Compound; Space group; Functional; Density [g/cm³]; Energy above competing phases [meV/atom]; Cohesive energy [eV/atom]; States at Fermi level [per eV per atom]
CsIr; No. 63; DFT (PBE); 7.29; 540; 3.49; 0.42